AgIrO4 (P-1) by r2SCAN -> stiffness coefficient c44 47.6 GPa, stiffness coefficient c55 24.4 GPa, stiffness coefficient c66 59.8 GPa, stiffness coefficient c14 2.0 GPa, stiffness coefficient c15 -16.0 GPa, stiffness coefficient c16 -13.9 GPa
SrFeTeO6 (C2) by r2SCAN+U -> stiffness coefficient c11 216 GPa, stiffness coefficient c12 93.6 GPa, stiffness coefficient c13 54.0 GPa, stiffness coefficient c22 215 GPa, stiffness coefficient c23 55.0 GPa, stiffness coefficient c33 115 GPa
ZrV2Al4 (I4/mmm) by r2SCAN -> stiffness coefficient c11 234 GPa, stiffness coefficient c12 97.5 GPa, stiffness coefficient c13 45.9 GPa, stiffness coefficient c33 250 GPa, stiffness coefficient c44 98.8 GPa, stiffness coefficient c66 132 GPa
SmRu2B2 (Fddd) by r2SCAN -> stiffness coefficient c11 253 GPa, stiffness coefficient c12 152 GPa, stiffness coefficient c13 172 GPa, stiffness coefficient c22 328 GPa, stiffness coefficient c23 105 GPa, stiffness coefficient c33 261 GPa
C18H48Ge4Si (R3) by r2SCAN+rVV10 -> stiffness coefficient c15 0.6 GPa
Au2ZnSn (Pmmn) by r2SCAN (remark: elastically unstable) -> stiffness coefficient c44 26.9 GPa, stiffness coefficient c55 -7.4 GPa, stiffness coefficient c66 49.2 GPa
HfTi2Se4 (C2/m) by r2SCAN -> stiffness coefficient c11 120 GPa, stiffness coefficient c12 42.6 GPa, stiffness coefficient c13 40.4 GPa, stiffness coefficient c22 103 GPa, stiffness coefficient c23 40.6 GPa, stiffness coefficient c33 136 GPa
AgZnCr4S8 (F-43m) by r2SCAN -> stiffness coefficient c11 116 GPa, stiffness coefficient c12 77.7 GPa, stiffness coefficient c44 29.4 GPa
MnInCr4Se8 (F-43m) by r2SCAN -> stiffness coefficient c11 85.6 GPa, stiffness coefficient c12 60.2 GPa, stiffness coefficient c44 34.4 GPa
MgHfCoIr (F-43m) by r2SCAN -> stiffness coefficient c11 226 GPa, stiffness coefficient c12 118 GPa, stiffness coefficient c44 85.7 GPa
ScNiZn2 (Cmcm) by r2SCAN -> stiffness coefficient c11 133 GPa, stiffness coefficient c12 91.2 GPa, stiffness coefficient c13 114 GPa, stiffness coefficient c22 155 GPa, stiffness coefficient c23 75.8 GPa, stiffness coefficient c33 132 GPa
BaNiCu (P21/m) by r2SCAN+rVV10 -> stiffness coefficient c44 2.9 GPa, stiffness coefficient c55 6.7 GPa, stiffness coefficient c66 21.0 GPa, stiffness coefficient c15 1.9 GPa, stiffness coefficient c25 -1.2 GPa, stiffness coefficient c35 -0.1 GPa
C4H6CdN8S2 (P21/c) by r2SCAN+rVV10 -> stiffness coefficient c44 15.6 GPa, stiffness coefficient c55 11.6 GPa, stiffness coefficient c66 13.1 GPa, stiffness coefficient c15 -4.1 GPa, stiffness coefficient c25 1.9 GPa, stiffness coefficient c35 -2.9 GPa
La2RhPdP2 (P-6m2) by r2SCAN -> stiffness coefficient c11 196 GPa, stiffness coefficient c12 123 GPa, stiffness coefficient c13 63.5 GPa, stiffness coefficient c33 165 GPa, stiffness coefficient c44 38.9 GPa
C5H6N10O (P-1) by r2SCAN+rVV10 -> stiffness coefficient c45 3.4 GPa, stiffness coefficient c46 -4.7 GPa, stiffness coefficient c56 -4.0 GPa
SrBi2Ta2O9 (Cmc21) by r2SCAN+rVV10 and r2SCAN -> stiffness coefficient c11 104 GPa, stiffness coefficient c12 1.2 GPa, stiffness coefficient c13 11.7 GPa, stiffness coefficient c22 177 GPa, stiffness coefficient c23 73.4 GPa, stiffness coefficient c33 173 GPa
Y4NiB14 (P4/mnc) by r2SCAN -> stiffness coefficient c11 456 GPa, stiffness coefficient c12 83.1 GPa, stiffness coefficient c13 57.4 GPa, stiffness coefficient c33 392 GPa, stiffness coefficient c44 143 GPa, stiffness coefficient c66 163 GPa
Mg8IrCu2 (C2/m) by r2SCAN -> stiffness coefficient c44 36.8 GPa, stiffness coefficient c55 15.7 GPa, stiffness coefficient c66 36.2 GPa, stiffness coefficient c15 -7.7 GPa, stiffness coefficient c25 -2.6 GPa, stiffness coefficient c35 7.9 GPa
ordered Mg0.875Cd0.0625Zn0.0625O (Pmmm) by r2SCAN -> stiffness coefficient c11 292 GPa, stiffness coefficient c12 103 GPa, stiffness coefficient c13 102 GPa, stiffness coefficient c22 297 GPa, stiffness coefficient c23 103 GPa, stiffness coefficient c33 291 GPa
KOs2O6 (P-1) by r2SCAN -> stiffness coefficient c44 57.1 GPa, stiffness coefficient c55 51.6 GPa, stiffness coefficient c66 75.8 GPa, stiffness coefficient c14 -9.6 GPa, stiffness coefficient c15 -23.2 GPa, stiffness coefficient c16 19.5 GPa
Ba2TaVO6 (I4/mmm) by r2SCAN+U -> stiffness coefficient c11 334 GPa, stiffness coefficient c12 98.7 GPa, stiffness coefficient c13 93.7 GPa, stiffness coefficient c33 278 GPa, stiffness coefficient c44 94.9 GPa, stiffness coefficient c66 109 GPa
SiCl2 (Pnma) by r2SCAN+rVV10 -> stiffness coefficient c11 17.9 GPa, stiffness coefficient c12 6.9 GPa, stiffness coefficient c13 2.0 GPa, stiffness coefficient c22 55.5 GPa, stiffness coefficient c23 3.3 GPa, stiffness coefficient c33 22.2 GPa
Nb3AlC2 (P63/mmc) by r2SCAN -> stiffness coefficient c11 416 GPa, stiffness coefficient c12 110 GPa, stiffness coefficient c13 129 GPa, stiffness coefficient c33 355 GPa, stiffness coefficient c44 161 GPa
alpha-ZnCl2 by r2SCAN+rVV10 -> stiffness coefficient c11 22.0 GPa, stiffness coefficient c12 9.1 GPa, stiffness coefficient c13 16.6 GPa, stiffness coefficient c33 31.9 GPa, stiffness coefficient c44 16.1 GPa, stiffness coefficient c66 10.5 GPa